1. (101̄4) Ba₃ZnO₄ surface (R3̄c, #167), Ba termination above O, from the bulk band edges: HSE06 hybrid DFT surface ionisation energy 3.1 eV
2. (101̄) C₁₈H₂₀Cu₂I₂N₂O₄S₂ surface (P1̄, #2), OH (out of O₂H) termination above O (out of O₂H) and H, from the bulk band edges: r2SCAN+rVV10 surface ionisation energy 5.0 eV
3. BaMg2Ti2O7 (Imm2), (110) surface, ending in half a plane of O over MgO, from the bulk band edges: r2SCAN meta-GGA surface ionisation energy 6.4 eV
4. (111) vacancy-ordered double perovskite Cs₂TeCl₆ surface, CsCl₃ termination above Te, from the bulk band edges: r2SCAN+rVV10 surface ionisation energy 6.1 eV
5. (0001) Mg₄Sb₂O₉ surface (P3̄c1, #165): r2SCAN meta-GGA surface ionisation energy 6.0 eV
6. (114) ordered Hg₀.₂₅Cd₀.₇₅Te surface (P4̄m2, #115), HgCd₃Te₄ termination above HgCd₃Te₄, from the bulk band edges: r2SCAN+rVV10 surface ionisation energy 5.4 eV
7. Ag2BeSiSe4 (I-4), (001) surface, ending in half a plane of AgBe over 2 Se, from the bulk band edges: r2SCAN meta-GGA surface ionisation energy 6.2 eV
8. (112̄0) HgInPSe surface (R3m, #160): r2SCAN+rVV10 surface ionisation energy 5.5 eV